{"compound": "TiRe3Pd10Cu2", "space_group": "Pmmm", "method": "PBEsol+DMFT", "Sommerfeld coefficient γ [mJ/(mol K²)]": 66.66}
{"compound": "ScTa4Fe5", "space_group": "P4/mmm", "method": "PBEsol+DMFT", "Sommerfeld coefficient γ [mJ/(mol K²)]": 58.42}
{"compound": "intermetallic WCoPtNi", "space_group": "P-1", "method": "PBEsol+DMFT", "Sommerfeld coefficient γ [mJ/(mol K²)]": 17.464}
{"compound": "MoOBr2", "space_group": "C2/m", "system": "under 2 GPa pressure", "method": "PBEsol+DMFT", "Sommerfeld coefficient γ [mJ/(mol K²)]": 4.872}
{"compound": "intermetallic CoAl3", "space_group": "P63/mmc", "method": "PBEsol+DMFT", "Sommerfeld coefficient γ [mJ/(mol K²)]": 1.892}
{"compound": "Fe4PdPtB4", "space_group": "P4/m", "method": "PBEsol+DMFT", "Sommerfeld coefficient γ [mJ/(mol K²)]": 123.1}
{"compound": "intermetallic Cr2Al3", "space_group": "P4132", "method": "PBEsol+DMFT", "Sommerfeld coefficient γ [mJ/(mol K²)]": 12.160}
{"compound": "intermetallic Ti5FeZn4", "space_group": "P4/mmm", "method": "PBEsol+DMFT", "Sommerfeld coefficient γ [mJ/(mol K²)]": 22.28}